DFT results

Within r2SCAN+U, NiPtGeO6 [#163] is found to have a main component Vzz of the EFG tensor at Ni of -0.80 ×10²¹ V/m², an asymmetry parameter of the electric field gradient at Ni of 0.00, a Ni quadrupolar coupling constant CQ (absolute value) of 3.13 MHz, a highest pure quadrupole resonance frequency of nickel of 1.56 MHz, a main component Vzz of the EFG tensor at Ge of 3.17 ×10²¹ V/m² and an asymmetry parameter of the electric field gradient at Ge of 0.00.
RbFe(SO4)2 [#147] was studied in r2SCAN+U, where its main component Vzz of the EFG tensor at S equals -3.05 ×10²¹ V/m², its asymmetry parameter of the electric field gradient at S equals 0.00, its S quadrupolar coupling constant CQ (absolute value) equals 5.11 MHz and its highest pure quadrupole resonance frequency of sulfur equals 2.56 MHz.
Within r2SCAN, Ni4AuSe8 [F-43m] is found to have a main component Vzz of the EFG tensor at Ni of -0.64 ×10²¹ V/m², an asymmetry parameter of the electric field gradient at Ni of 0.00, a Ni quadrupolar coupling constant CQ (absolute value) of 2.52 MHz, a highest pure quadrupole resonance frequency of nickel of 1.26 MHz and a main component Vzz of the EFG tensor at Au of 0.00 ×10²¹ V/m².
MoGaAl4 [#182] was studied in r2SCAN, where its main component Vzz of the EFG tensor at Mo equals 4.18 ×10²¹ V/m², its asymmetry parameter of the electric field gradient at Mo equals 0.00, its Mo quadrupolar coupling constant CQ (absolute value) equals 2.22 MHz, its highest pure quadrupole resonance frequency of molybdenum equals 0.667 MHz, its main component Vzz of the EFG tensor at Ga equals 3.27 ×10²¹ V/m² and its asymmetry parameter of the electric field gradient at Ga equals 0.00.
Within r2SCAN+U, CsFeAsF6 [C2] is found to have a main component Vzz of the EFG tensor at As of -19.3 ×10²¹ V/m², an asymmetry parameter of the electric field gradient at As of 0.27, an As quadrupolar coupling constant CQ (absolute value) of 145 MHz and a highest pure quadrupole resonance frequency of arsenic of 73.3 MHz.
Pd2Zn2In [P4/mbm] was studied in r2SCAN, where its main component Vzz of the EFG tensor at Pd equals 4.34 ×10²¹ V/m², its asymmetry parameter of the electric field gradient at Pd equals 0.45, its Pd quadrupolar coupling constant CQ (absolute value) equals 69.3 MHz, its highest pure quadrupole resonance frequency of palladium equals 20.1 MHz, its main component Vzz of the EFG tensor at Zn equals 3.09 ×10²¹ V/m² and its asymmetry parameter of the electric field gradient at Zn equals 0.94.
Y2CoC [#71] was studied in r2SCAN+rVV10, where its main component Vzz of the EFG tensor at C equals -2.20 ×10²¹ V/m² and its asymmetry parameter of the electric field gradient at C equals 0.12.
Within r2SCAN+U, cubic perovskite potassium manganese fluoride [#221] is found to have a main component Vzz of the EFG tensor at K of 0.00 ×10²¹ V/m², a main component Vzz of the EFG tensor at Mn of 0.00 ×10²¹ V/m², a main component Vzz of the EFG tensor at F of 5.73 ×10²¹ V/m² and an asymmetry parameter of the electric field gradient at F of 0.00.
Within r2SCAN, La2Ir2Cu [#15] is found to have a main component Vzz of the EFG tensor at La of 11.9 ×10²¹ V/m², an asymmetry parameter of the electric field gradient at La of 0.72, a La quadrupolar coupling constant CQ (absolute value) of 59.4 MHz, a highest pure quadrupole resonance frequency of lanthanum of 12.0 MHz, a main component Vzz of the EFG tensor at Cu of -4.85 ×10²¹ V/m² and an asymmetry parameter of the electric field gradient at Cu of 0.32.
Within r2SCAN+U+rVV10, Ga2VBr8 [#12] is found to have a main component Vzz of the EFG tensor at Ga of -3.99 ×10²¹ V/m², an asymmetry parameter of the electric field gradient at Ga of 0.56, a Ga quadrupolar coupling constant CQ (absolute value) of 16.5 MHz, a highest pure quadrupole resonance frequency of gallium of 8.67 MHz, a main component Vzz of the EFG tensor at V of 0.75 ×10²¹ V/m² and an asymmetry parameter of the electric field gradient at V of 0.00.
Within r2SCAN+rVV10, C2H9N9O [#2] is found to have a main component Vzz of the EFG tensor at O of 13.5 ×10²¹ V/m², an asymmetry parameter of the electric field gradient at O of 0.54, an O quadrupolar coupling constant CQ (absolute value) of 8.37 MHz and a highest pure quadrupole resonance frequency of oxygen of 2.39 MHz.
Within r2SCAN, Ru3Zn [#187] is found to have a main component Vzz of the EFG tensor at Zn of -5.33 ×10²¹ V/m², an asymmetry parameter of the electric field gradient at Zn of 0.00, a Zn quadrupolar coupling constant CQ (absolute value) of 15.7 MHz and a highest pure quadrupole resonance frequency of zinc of 4.72 MHz.
Within r2SCAN, AgInMoO5 [#15] is found to have a main component Vzz of the EFG tensor at Mo of 4.33 ×10²¹ V/m², an asymmetry parameter of the electric field gradient at Mo of 0.27, a Mo quadrupolar coupling constant CQ (absolute value) of 2.30 MHz and a highest pure quadrupole resonance frequency of molybdenum of 0.682 MHz.
Within r2SCAN, LaHfNbIr2 [I-4m2] is found to have a main component Vzz of the EFG tensor at Nb of 7.51 ×10²¹ V/m², an asymmetry parameter of the electric field gradient at Nb of 0.00, a Nb quadrupolar coupling constant CQ (absolute value) of 58.1 MHz and a highest pure quadrupole resonance frequency of niobium of 9.68 MHz.
BaPd2Sb2 [#129] was studied in r2SCAN, where its main component Vzz of the EFG tensor at Ba equals 1.26 ×10²¹ V/m², its asymmetry parameter of the electric field gradient at Ba equals 0.00, its Ba quadrupolar coupling constant CQ (absolute value) equals 7.17 MHz and its highest pure quadrupole resonance frequency of barium equals 3.59 MHz.
Within r2SCAN, YHfAl [#129] is found to have a main component Vzz of the EFG tensor at Al of -0.31 ×10²¹ V/m², an asymmetry parameter of the electric field gradient at Al of 0.00, an Al quadrupolar coupling constant CQ (absolute value) of 1.09 MHz and a highest pure quadrupole resonance frequency of aluminum of 0.326 MHz.
NaBi3O2(AsO4)2 [#1] was studied in r2SCAN, where its main component Vzz of the EFG tensor at Na equals -0.63 ×10²¹ V/m², its asymmetry parameter of the electric field gradient at Na equals 0.38, its Na quadrupolar coupling constant CQ (absolute value) equals 1.58 MHz and its highest pure quadrupole resonance frequency of sodium equals 0.810 MHz.
Within r2SCAN, Sr4YMg5 [P4/mmm] is found to have a main component Vzz of the EFG tensor at Y of 4.84 ×10²¹ V/m² and an asymmetry parameter of the electric field gradient at Y of 0.00.
Within r2SCAN, MgGeTeO6 [#163] is found to have a main component Vzz of the EFG tensor at Mg of -0.116 ×10²¹ V/m², an asymmetry parameter of the electric field gradient at Mg of 0.00, a Mg quadrupolar coupling constant CQ (absolute value) of 0.558 MHz, a highest pure quadrupole resonance frequency of magnesium of 0.167 MHz, a main component Vzz of the EFG tensor at Ge of 2.17 ×10²¹ V/m² and an asymmetry parameter of the electric field gradient at Ge of 0.00.
Within r2SCAN+U, plutonium(III) phosphate monazite is found to have a main component Vzz of the EFG tensor at P of -0.88 ×10²¹ V/m² and an asymmetry parameter of the electric field gradient at P of 0.40.
Within r2SCAN+U+rVV10, NaSnVCl6 [#163] is found to have a main component Vzz of the EFG tensor at Na of 0.28 ×10²¹ V/m², an asymmetry parameter of the electric field gradient at Na of 0.00, a Na quadrupolar coupling constant CQ (absolute value) of 0.699 MHz, a highest pure quadrupole resonance frequency of sodium of 0.350 MHz, a main component Vzz of the EFG tensor at Sn of 0.117 ×10²¹ V/m² and an asymmetry parameter of the electric field gradient at Sn of 0.00.
Within r2SCAN, Sc9C2Bi3 [P-3m1] is found to have a main component Vzz of the EFG tensor at C of -0.03 ×10²¹ V/m².
RbAgRe2O8 [#12] was studied in r2SCAN, where its main component Vzz of the EFG tensor at Rb equals -4.74 ×10²¹ V/m², its asymmetry parameter of the electric field gradient at Rb equals 0.76, its Rb quadrupolar coupling constant CQ (absolute value) equals 15.3 MHz, its highest pure quadrupole resonance frequency of rubidium equals 8.36 MHz, its main component Vzz of the EFG tensor at Ag equals -7.38 ×10²¹ V/m² and its asymmetry parameter of the electric field gradient at Ag equals 0.95.
Within r2SCAN+U+rVV10, CsTlVCl6 [#5] is found to have a main component Vzz of the EFG tensor at Cs of 5.07 ×10²¹ V/m², an asymmetry parameter of the electric field gradient at Cs of 0.56, a Cs quadrupolar coupling constant CQ (absolute value) of 0.421 MHz, a highest pure quadrupole resonance frequency of cesium of 0.087 MHz, a main component Vzz of the EFG tensor at Tl of -11.4 ×10²¹ V/m² and an asymmetry parameter of the electric field gradient at Tl of 0.84.